Computed values

- YZnSnH in P3m1: r2SCAN lightest principal electron mass 0.12 m₀, largest principal value of the conduction-band effective mass tensor 0.59 m₀, electron density-of-states effective mass 0.55 m₀, splitting between the lowest and next conduction bands at the conduction band minimum 1.51 eV, minimum interband spacing to the next-higher band over near-edge electron states 1.12 eV, lowest hole effective mass in any crystal direction 0.11 m₀
- K2PdO2 in Immm: r2SCAN+rVV10 lightest principal electron mass 1.68 m₀, electron density-of-states effective mass 12.18 m₀, splitting between the lowest and next conduction bands at the conduction band minimum 3.11 eV, minimum interband spacing to the next-higher band over near-edge electron states 2.47 eV, energy of the lowest opposite-spin conduction state above the conduction band minimum 0.00 eV, lowest hole effective mass in any crystal direction 1.00 m₀
- KZn4AsP2 in R-3m: PBEsol lightest principal electron mass 0.22 m₀, largest principal value of the conduction-band effective mass tensor 1.26 m₀, electron density-of-states effective mass 2.36 m₀, splitting between the lowest and next conduction bands at the conduction band minimum 0.96 eV, minimum interband spacing to the next-higher band over near-edge electron states 0.53 eV, lowest hole effective mass in any crystal direction 0.35 m₀
- PdZr2Se2S2 in Pm: r2SCAN lightest principal electron mass 0.46 m₀, largest principal value of the conduction-band effective mass tensor 1.17 m₀, electron density-of-states effective mass 1.00 m₀, splitting between the lowest and next conduction bands at the conduction band minimum 0.09 eV, minimum interband spacing to the next-higher band over near-edge electron states 0.03 eV, lowest hole effective mass in any crystal direction 0.47 m₀